Calculated properties

Crystal  Symmetry  Theory  Remark  Maximum zone-center phonon frequency (no LO-TO splitting) [cm-1]
CaNiC2O6  R-3  r2SCAN+U  without LO-TO splitting  1437